First-principles data

formula	space group	case	method	remark	result
rhombohedral RaHfAs2	R-3m	-	HSE	-	calculated electronic band gap 0.0 eV
amorphous 85SiO2·15MgO	-	-	r²SCAN	a learned potential made the glass	calculated bandgap with tail states 4.718 eV
tetragonal FrK2NbO4	I-42m	(100)-oriented surface, 9.7 Å thick	HSE	-	surface EA 2.1 eV
orthorhombic Cu3TeSe2	Imm2	(011)-oriented surface	r²SCAN	-	surface energy σ 0.3 J m⁻²
cubic Cr3Ru4Zn	Im-3m	j: 0.55, double counting: fixed, bands: pbesol, kelvin: 600	PBEsol+DMFT at 600 K with J = 0.55 eV and a fixed double counting	-	magnetic-ion contribution to the states at the poorer edge of the DMFT gap (0 if there is no gap or a wide band sets it) 0.00 %
ScTe4	P4/mcc	-	r2SCAN+rVV10	-	elastic stiffness C11 77.1 GPa; elastic stiffness C12 24.0 GPa; elastic stiffness C13 4.9 GPa; elastic stiffness C33 56.1 GPa; elastic stiffness C44 12.2 GPa; elastic stiffness C66 31.4 GPa
RaSr2Po3	P-3m1	-	r2SCAN+rVV10	-	energy spacing of the two uppermost valence bands 0.00 eV
monoclinic AgIn6Ga2	C2/m	-	r²SCAN	-	worst-axis ρ0λ 17.0 ×10⁻¹⁶ Ω m²
tetragonal Mg2MoRu	P4mm	-	r²SCAN	-	cell volume per atom 17 Å^3/atom
orthorhombic Ti4CuN2	Cmcm	-	r²SCAN	-	real part of the dielectric function at 633 nm 0.31; imaginary dielectric function ε2(633 nm) 20
tetragonal SrSiAs2	I-42d	-	r2SCAN+rVV10	-	Si 3p electron count per atom (filled states) 2.5; As 4s electron count per atom (filled states) 1.6; centre of gravity of the occupied As 4s states with respect to the top of the valence band -10.98 eV; As 4p electron count per atom (filled states) 4.1; centre of gravity of the occupied As 4p states with respect to the top of the valence band -2.92 eV
Fe2Ir4GaAl	P4/mmm	-	r²SCAN	-	absolute value of the spin moment μS at the Fe site (SOC included) 3.39 μB; absolute value of the spin moment μS at the Ir site (SOC included) 0.56 μB; net spin moment with SOC 9.00 μB per formula unit